Calculated properties

crystal & symmetry & system & method & distance from sulfur to the furthest atom in its first coordination sphere [angstrom] & strain averaged over the two transverse directions [%] \\
\hline
monoclinic Sn$_{3}$NbS$_{2}$Se$_{6}$ & P2/m & -1.5% axial strain in the [001] direction & r²SCAN+rVV10 & 2.598 & 0.461 \\